{"formula": "dhcp Al", "xc": "SevenNet-0 (machine-learned potential)", "cell volume V [Å³]": 65.83, "number of atoms in the cell": 4, "volume per atom [Å³]": 16.46}
{"formula": "TiNbRu2", "sg": "P4/mmm", "xc": "r²SCAN", "volume of the unit cell [Å³]": 60.44, "number of formula units Z": 1, "volume per atom [Å³]": 15.11}
{"formula": "La2Fe2O3S2", "sg": "I4/mmm", "xc": "r²SCAN", "unit cell volume [Å³]": 291.5, "number of formula units Z": 2}
{"formula": "Sc2ZnSi", "sg": "P4/mmm", "xc": "DFT-LDA", "unit-cell volume (4 atoms) [Å³]": 67.67}